Task: estimate the PBEsol result for GeBi2Te4 [I-4m2].
Answer: volume of the unit cell (Z = 2) 454.1 Å³

Task: estimate the PBE+U result for GdCuGa4 intermetallic [Cmcm].
Answer: volume of the unit cell (Z = 4) 439.9 Å³ and volume per atom 18.33 Å³

Q: What does MACE-MPA-0 (machine-learned potential) give for WO3 [P-421m]?
A: The volume of the unit cell is 231.5 Å³ and the number of atoms in the cell is 16.

Q: What does HSE06 give for Ag2SbAlS4 [I-4]?
A: The volume of the unit cell is 390.0 Å³ and the number of formula units Z is 2.

Task: estimate the PET-OMat-S (machine-learned potential) result for NiAg3Al3 intermetallic [Cm].
Answer: volume of the unit cell (14 atoms) 217.2 Å³

Q: What does GFN1-xTB (tight binding) give for 2H-WSe2 [P63/mmc]?
A: The volume of the unit cell (Z = 2) is 113.1 Å³.

Q: What does PET-MAD-S 1.6+D3(BJ) (machine-learned potential) give for ScTeI [Pmmn]?
A: The volume of the unit cell (6 atoms) is 200.5 Å³.

Task: estimate the r2SCAN+rVV10 result for Ca4MgSn3 intermetallic [I4/mcm].
Answer: volume of the unit cell 953.0 Å³ and number of formula units Z 4

Q: What does r²SCAN give for the scandium rhodium palladium boride Sc2Rh4Pd2B [I4/mmm]?
A: The volume of the unit cell (18 atoms) is 257.9 Å³ and the volume per atom is 14.33 Å³.

Q: What does r2SCAN+rVV10 give for ZrSn4S7Se3 [P3m1]?
A: The volume of the unit cell (15 atoms) is 358.5 Å³.

Task: estimate the PBEsol result for LaY2RhPd2Al3 [Amm2].
Answer: volume of the unit cell (Z = 2) 358.0 Å³

Q: What does PBEsol give for ScTiW4 intermetallic [F-43m]?
A: The volume of the unit cell (Z = 4) is 417.8 Å³.

Task: estimate the r2SCAN+rVV10 result for Ru3Se5F2 [P21].
Answer: volume of the unit cell 1400 Å³ and number of atoms in the cell 80

Task: estimate the r2SCAN+D3(BJ) result for Ag2HgSnS2TeSe [P1].
Answer: volume of the unit cell (8 atoms) 215.4 Å³ and volume per atom 26.92 Å³

Q: What does PBE+U give for CuGaS2 [P3m1]?
A: The volume of the unit cell is 78.22 Å³ and the number of atoms in the cell is 4.

Q: What does r2SCAN+rVV10 give for RbMg2TlBi2 intermetallic [P4mm]?
A: The volume of the unit cell (Z = 1) is 199.5 Å³.